Simulation summary

orthorhombic GaSI [Pca2₁] / optB86b-vdW / magnetic moment: 0.00 μB per formula unit
tetragonal Hf₃PbSi₄O₁₆ [P-4m2] / r²SCAN+rVV10 / magnetic moment: 0.00 μB per formula unit